DFT results

crystal & space group & method & remark & result \\
\hline
Bi2SeTe2 & #166 & vdW-DF-cx & - & unit cell volume (hexagonal axes) 493.8 Å³; number of formula units Z 3 \\
Cd3As2 & I41/acd & DFT (r2SCAN) & - & unit cell volume (Z = 32) 4152 Å³ \\
C13H17NO2Se & #2 & r2SCAN+rVV10 & - & unit cell volume (Z = 2) 642.6 Å³ \\
C22Cl14 & C2/m & HSE06+D3 & doubtful: it relaxed to a cell whose proportions differ from the given one's by over 8% & unit cell volume 1362 Å³; number of atoms in the cell 72 \\
Ag2CdGeTe2Se2 & C2 & MACE-MPA-0 (machine-learned potential) & - & unit cell volume (Z = 2) 485.1 Å³ \\
rubidium sodium zinc sulfide RbNaZnS2 & #15 & hybrid DFT (HSE06) & - & unit cell volume (Z = 4) 515.1 Å³; volume per atom 25.76 Å³ \\
MgInO(PO4) & Pnnm & r2SCAN+rVV10 & - & unit cell volume (32 atoms) 420.2 Å³ \\
Mn2PAs & #26 & DFT-PBE & - & unit cell volume 104.9 Å³; number of formula units Z 2; volume per atom 13.11 Å³ \\